## MgPdRh$_{2}$O$_{6}$ (Cmmm, No. 65)
DFT (r2SCAN) results
absorption cross section per particle volume (C$_{abs}$/V) for a small sphere immersed in water, 400 to 700 nm: 7.9 μm²/μm³
absorption cross section per particle volume (C$_{abs}$/V) for a small sphere immersed in water, 700 to 1350 nm: 8.3 μm²/μm³

## NpOsPN (P4/nmm, No. 129)
DFT (r2SCAN) results
absorption cross section per particle volume (C$_{abs}$/V) for a small sphere immersed in water, 400 to 700 nm: 15 μm²/μm³
absorption cross section per particle volume (C$_{abs}$/V) for a small sphere immersed in water, 700 to 1350 nm: 5.6 μm²/μm³

## Ba2PtAuIn4 (Amm2)
DFT (r2SCAN) results
absorption cross section per particle volume (C$_{abs}$/V) for a small sphere immersed in water, 400 to 700 nm: 19 μm²/μm³
absorption cross section per particle volume (C$_{abs}$/V) for a small sphere immersed in water, 700 to 1350 nm: 6.6 μm²/μm³

## ScNi$_{2}$In (Pmma, No. 51)
DFT (r2SCAN) results
absorption cross section per particle volume (C$_{abs}$/V) for a small sphere immersed in water, 400 to 700 nm: 17 μm²/μm³
absorption cross section per particle volume (C$_{abs}$/V) for a small sphere immersed in water, 700 to 1350 nm: 5.0 μm²/μm³